orthorhombic Y-Mg-Co compound YMgCo (Cmcm, orthorhombic) was studied in r2SCAN with spin–orbit coupling, where its m_orb(Co) for M ∥ c equals 0.054 μ_B.

rhombohedral Y-Nb-Co compound Y3NbCo8 (R3m, rhombohedral) was studied in r2SCAN with spin–orbit coupling, where its m_orb(Nb) for M ∥ c equals -0.022 μ_B and its niobium orbital moment m_orb for S ∥ a equals -0.023 μ_B.

monoclinic sodium copper chloride Na2CuCl4 (C2/m, monoclinic) was studied in r2SCAN with spin–orbit coupling, where its local orbital moment on Cu with [0.57 0 1] as the spin quantisation axis equals 0.021 μ_B and its orbital magnetic moment of copper with spins along the b axis equals 0.027 μ_B.

O3-KCrO2 was studied in r2SCAN with spin–orbit coupling, where its chromium orbital moment m_orb for S ∥ a equals -0.023 μ_B.